formula	symmetry	functional	result
SnMoO3	R3m	r²SCAN+rVV10	density 6.16 g/cm³; energy above competing phases 167 meV/atom; cohesive energy 5.32 eV/atom; states at Fermi level 0.31 per eV per atom
CaTi2N3	Immm, orthorhombic	r2SCAN	density 4.13 g/cm³; energy above competing phases 27 meV/atom; states at Fermi level 0.42 per eV per atom